Computed values

Ru2TeSe3 in Pm
functional: r²SCAN+rVV10
C44: 64.7 GPa
C55: 21.6 GPa
C66: 22.4 GPa
C15: -2.8 GPa
C25: 9.7 GPa
C35: -13.7 GPa

CaIn₅S₈ in F-43m
functional: r²SCAN+rVV10
C11: 67.9 GPa
C12: 60.4 GPa
C44: 17.7 GPa

Zr5Ge3O in P63/mcm
functional: r2SCAN
C11: 296 GPa
C12: 103 GPa
C13: 78.1 GPa
C33: 260 GPa
C44: 87.0 GPa

Sc4Ga3Al in Pmm2
functional: r2SCAN
C11: 97.2 GPa
C12: 71.8 GPa
C13: 49.3 GPa
C22: 126 GPa
C23: 41.7 GPa
C33: 176 GPa

La₄PtN₂Te₂ in C2/m
functional: r²SCAN+rVV10
C11: 91.7 GPa
C12: 41.5 GPa
C13: 35.5 GPa
C22: 111 GPa
C23: 42.4 GPa
C33: 95.9 GPa

ScTa₂S₆ in C2/m
functional: r²SCAN+rVV10
C11: 41.0 GPa
C12: 18.2 GPa
C13: 28.4 GPa
C22: 159 GPa
C23: 22.9 GPa
C33: 107 GPa

cobalt monoboride in Cmcm
functional: r2SCAN
C44: 227 GPa
C55: 171 GPa
C66: 169 GPa

Sr2GaSnAs in P21/m
functional: r²SCAN+rVV10
C44: 25.0 GPa
C55: 15.5 GPa
C66: 21.1 GPa
C15: 8.2 GPa
C25: -1.3 GPa
C35: 3.1 GPa

Cu₂SiSe₃ in Cmc2₁
functional: r2SCAN
C11: 118 GPa
C12: 53.2 GPa
C13: 41.0 GPa
C22: 116 GPa
C23: 42.1 GPa
C33: 141 GPa

C34H30N2NiO12 in P-1
functional: r²SCAN+rVV10
C24: -6.4 GPa
C25: 1.8 GPa
C26: 6.1 GPa
C34: -8.7 GPa
C35: 7.9 GPa
C36: -4.2 GPa

titanite-type CaAlSiO₄F
functional: r2SCAN
C46: 20.2 GPa

Ge₂SeS in Pmc2₁
functional: r²SCAN+rVV10
C11: 97.1 GPa
C12: 37.0 GPa
C13: 13.0 GPa
C22: 40.1 GPa
C23: 8.3 GPa
C33: 48.5 GPa